DFT results

- BaAg2In (R-3m): r2SCAN unit-cell volume (hexagonal axes) 347.0 Å³, number of atoms in the cell 12, volume per atom 28.92 Å³
- GaAl4PAs4 (Cm): r2SCAN unit-cell volume 447.2 Å³, number of formula units Z 2
- Th5N6 (Cmcm): r2SCAN unit-cell volume (44 atoms) 756.8 Å³
- SrCaSn2S4 (P2/m): r2SCAN+rVV10 unit-cell volume 200.4 Å³, number of atoms in the cell 8
- YZr2Au (P4mm): LDA unit-cell volume (4 atoms) 87.37 Å³, volume per atom 21.84 Å³
- Ba3Zn2As2P2 (C2/m): r2SCAN+rVV10 unit-cell volume 479.2 Å³, number of atoms in the cell 18
- Y2Pt3Al2 (Pbam): r2SCAN unit-cell volume (Z = 2) 261.2 Å³
- K3Cu8Se8 (P4/mmm): r2SCAN+rVV10 unit-cell volume (19 atoms) 413.8 Å³
- ThCu2 (P6/mmm): r2SCAN unit-cell volume (3 atoms) 57.58 Å³
- cubic WO3: r2SCAN unit-cell volume 54.64 Å³, number of atoms in the cell 4, volume per atom 13.66 Å³
- Cs2AgIrCl6 (P-3m1): PBEsol unit-cell volume (Z = 1) 291.0 Å³
- ZrSi2 (Fddd): PBEsol unit-cell volume (24 atoms) 388.8 Å³, volume per atom 16.20 Å³